Computed values

| formula | space group | system | functional | HSE06 electron effective mass along the lightest direction [mₑ] | HSE06 electron effective mass along the heaviest direction [mₑ] | assured electron DOS mass m$_{de}$ calculated with the HSE06 hybrid functional [mₑ] | N$_{v}$*K* (electrons, HSE06) | assured HSE06 conduction-band complexity factor | minimum vertical separation between the two lowest conduction bands near the CBM (HSE06) [eV] |
|---|---|---|---|---|---|---|---|---|---|
| In$_{2}$Te$_{3}$ | Cm | carriers: both | hybrid DFT (HSE06) | 0.22 | 0.69 | 0.50 | 1.5 | 1.5 | 0.10 |